{"compound": "amorphous ZrO2", "system": "interstitial Ag", "method": "HSE06 hybrid DFT", "remark": "this method missed its lab check; a learned potential made the glass", "standard deviation over sites of the vertical level above valence band (charge +2 to +1) [eV]": 0.29, "standard deviation over sites of the vertical level above valence band (charge 0 to +1) [eV]": 0.22, "standard deviation over sites of the vertical level above valence band (charge 0 to -1) [eV]": 0.08, "standard deviation over sites of the vertical level above valence band (charge -1 to 0) [eV]": 0.11}